Q: What does r2SCAN+rVV10 give for Bi$_2$GeSe$_4$ (R$\bar{3}$m)?
A: The unit cell volume (hexagonal axes, Z = 3) is 567.2 Å³.

Q: What does r2SCAN+D3(BJ) give for rhombohedral Sb$_2$Te$_3$ (R$\bar{3}$m)?
A: The unit cell volume (hexagonal axes, 15 atoms) is 490.6 Å³ and the volume per atom is 32.70 Å³.

Task: estimate the DFT-HSE06 result for Pb$_2$S$_5$Te$_2$Zn$_5$ (R3m).
Answer: unit cell volume (hexagonal axes) 1107 Å³ and number of formula units Z 3

Q: What does DFT-PBEsol give for Rb$_2$S$_2$Te (Cmc2$_1$)?
A: The unit cell volume (Z = 4) is 614.2 Å³ and the volume per atom is 30.71 Å³.